Simulation summary

## Nb$_{2}$Al in P6$_{3}$/mmc
SevenNet-0 (machine-learned potential) results
cell volume (Z = 2): 104.2 Å³

## AlCu$_{2}$Pt$_{2}$ in I4/mmm
DFT-r2SCAN results
volume of the unit cell: 133.3 Å³
number of formula units Z: 2

## GaMg$_{6}$AgSe$_{8}$ in Cm
DFT-HSE06 results
unit cell volume (32 atoms): 838.7 Å³

## ZnSnGePBi in P1
DFT-HSE06 results
cell volume V (Z = 1): 124.8 Å³
volume per atom: 24.97 Å³

## Cu$_{2}$LaPS$_{2}$ in I4/mmm
DFT-PBE results
unit cell volume (Z = 2): 280.8 Å³
volume per atom: 23.40 Å³

## GaInK$_{2}$Cl$_{6}$ in Fm-3m
SevenNet-0 (machine-learned potential) results
cell volume V: 1236 Å³
number of atoms in the cell: 40

## CuTa in R-3m
revPBE results
volume of the unit cell (hexagonal axes, Z = 3): 95.93 Å³
volume per atom: 15.99 Å³

## ScCu2GaO4 in P-31m
MACE-MPA-0 (machine-learned potential) results
volume of the conventional unit cell: 295.9 Å³
number of atoms in the cell: 24

## Al$_{5}$NiRh$_{4}$ in P4/mmm
vdW-DF-C09 results
volume of the unit cell (Z = 1): 130.8 Å³

## PtSb$_{2}$ (platinum diantimonide) in P-3m1
DFT-PBE results
conventional cell volume (3 atoms): 73.94 Å³

## C15 Al$_{2}$Ca
r2SCANh results
unit cell volume (24 atoms): 510.2 Å³

## Mo2Zr2TiN5 in R-3m
SCAN results
unit cell volume (hexagonal axes): 320.8 Å³
number of formula units Z: 3

## MgV$_{2}$O$_{6}$ (magnesium metavanadate) in C2/m
DFT-r2SCAN results
unit cell volume (Z = 2): 202.3 Å³

## Cd2ScBiO6 in R3
MACE-MPA-0 (machine-learned potential) results
cell volume V (hexagonal axes): 404.5 Å³
number of atoms in the cell: 30

## Ga$_{3}$AlP$_{4}$ in P-43m
PET-OMAD-S (machine-learned potential) results
cell volume: 161.6 Å³
number of formula units Z: 1

## In$_{4}$CuIr in P4/mmm
PET-OMAD-S (machine-learned potential) results
unit cell volume: 124.7 Å³
number of formula units Z: 1

## Al$_{3}$Co$_{2}$Nb$_{3}$ in P-62m
DFT-HSE06 results
cell volume V (Z = 1): 123.2 Å³

## CuBeP in P4/nmm
DFT-PBE results
unit cell volume (Z = 2): 73.03 Å³
volume per atom: 12.17 Å³

## Ga$_{4}$Ru$_{3}$Mn in R-3m
DFT-r2SCAN results
conventional cell volume (hexagonal axes): 326.6 Å³
number of formula units Z: 3

## Mn2CoIn in F-43m
r2SCAN+rVV10 results
remark: not the ground state
cell volume (Z = 4): 231.0 Å³
volume per atom: 14.44 Å³

## CuP$_{2}$ (copper diphosphide) in P2$_{1}$/c
RPBE results
cell volume: 201.4 Å³
number of atoms in the cell: 12
volume per atom: 16.78 Å³

## zincblende SiGe in F-43m
SevenNet-l3i5 (machine-learned potential) results
unit cell volume: 174.9 Å³
number of formula units Z: 4
volume per atom: 21.87 Å³

## TaAlBiKO$_{6}$ in P4mm
DFT-PBE results
volume of the conventional unit cell (10 atoms): 122.9 Å³

## ZnMgEu in Pnma
DFT-PBE results
unit cell volume: 307.9 Å³
number of atoms in the cell: 12